1. Y2CuAgSe4 (yttrium copper silver selenide) (Pm): vdW-DF3-opt2 cell volume V 192.7 Å³, number of formula units Z 1
2. VMn2As4 (C2/m): DFT-r2SCAN volume of the unit cell 249.5 Å³, number of atoms in the cell 14, volume per atom 17.82 Å³
3. PbGeAs2 (I-42d): PET-OMat-S (machine-learned potential) (remark: doubtful: it relaxed to a cell whose proportions differ from the given one's by over 8%) cell volume (Z = 4) 446.2 Å³
4. Nb5Te4 (niobium telluride) (I4/m): DFT-r2SCAN unit-cell volume (Z = 2) 399.6 Å³
5. Ca3RuCrO6 (calcium ruthenium chromium oxide) (C2/c): PBE+U volume of the conventional unit cell 549.6 Å³, number of atoms in the cell 44
6. Ca4Fe4P4C3N (I4mm): PET-OMat-S (machine-learned potential) cell volume 455.4 Å³, number of formula units Z 2
7. Y4Lu4C3N (C2/m): DFT-r2SCAN unit cell volume 509.0 Å³, number of formula units Z 2, volume per atom 21.21 Å³
8. intermetallic Y3Mg2Sn3 (P6_3/mcm): DFT-r2SCAN unit-cell volume (Z = 2) 426.6 Å³
9. Zr2FeCo6 (C2/m): DFT-r2SCAN cell volume (18 atoms) 238.0 Å³, volume per atom 13.22 Å³
10. Sn3I4Cl2 (Pnma): rev-vdW-DF2 unit cell volume 1242 Å³, number of formula units Z 4, volume per atom 34.50 Å³
11. intermetallic TiCu3 (Pm-3m): DFT-r2SCAN volume of the conventional unit cell 52.38 Å³, number of atoms in the cell 4, volume per atom 13.09 Å³
12. manganese sulfide (MnS) (R-3m): SevenNet-l3i5 (machine-learned potential) cell volume (hexagonal axes) 100.7 Å³, number of formula units Z 3
13. LaGeO2(PO4) (P-1): r2SCAN+rVV10 cell volume 894.2 Å³, number of atoms in the cell 72
14. NbMo2S3Se3 (Cm): rVV10 cell volume V (18 atoms) 365.9 Å³
15. ScCoNi2B2 (scandium cobalt nickel boride) (Cccm): DFT-r2SCAN unit cell volume 244.7 Å³, number of formula units Z 4
16. intermetallic LiTaIrIn (F-43m): PET-OMat-S (machine-learned potential) cell volume (Z = 4) 256.3 Å³